[HSE06] orthorhombic VMoPtNi (Pmmm): cell volume V (Z = 1) = 53.12 Å³
[CHGNet 0.3.0 (machine-learned potential)] monoclinic AlB2N3 (Cc): volume of the conventional unit cell = 220.1 Å³, number of atoms in the cell = 24
[PET-OMAD-S (machine-learned potential)] cubic TiTaWRh (F-43m): unit cell volume (Z = 4) = 247.9 Å³
[r²SCAN+rVV10] cubic MoV (Pm-3m): unit cell volume = 28.36 Å³, number of atoms in the cell = 2, volume per atom = 14.18 Å³
[PET-OMat-S (machine-learned potential)] hexagonal PdCo2RuGe2 (P-6m2): conventional cell volume = 80.34 Å³, number of atoms in the cell = 6
[HSE06] tetragonal Li2ZnO2 (P4_2/nmc): unit cell volume (Z = 2) = 96.40 Å³, volume per atom = 9.640 Å³
[PBE] SrMgO4 (P21/c): unit cell volume (Z = 2) = 150.6 Å³
[PBEsol] monoclinic TiZrO4 (C2/m): unit cell volume (24 atoms) = 317.5 Å³, volume per atom = 13.23 Å³
[r²SCAN] monoclinic InGa3AlAs3Sb2 (Cm): unit cell volume (40 atoms) = 1051 Å³, volume per atom = 26.28 Å³
[r²SCAN] ThPt3 (P63/mmc): unit cell volume = 450.5 Å³, number of formula units Z = 6
[LDA] InAl2N3 (I-4m2): unit cell volume (12 atoms) = 139.5 Å³
[PBE] hexagonal WSiC2 (P6_3mc): volume of the unit cell = 94.23 Å³, number of formula units Z = 2, volume per atom = 11.78 Å³